## La2ZnO4 (Pnma)
a fit to the RPA's screening (on r2SCAN's bands) results
inverse screening radius: 1.34 Å⁻¹